Calculated properties

Pt2YLi (Fm-3m); r2SCAN; unit-cell volume: 285.9 Å³; number of atoms in the cell: 16; volume per atom: 17.87 Å³
cubic Laves phase Mo2Zr; PET-OMat-S (machine-learned potential); unit-cell volume (Z = 8): 441.3 Å³
Ga6La (Pm-3m); LDA; unit cell volume: 191.6 Å³; number of formula units Z: 1
Ag2GeS3 (Cc); r2SCAN+D3(BJ)-ATM; cell volume V (Z = 4): 525.5 Å³; volume per atom: 21.90 Å³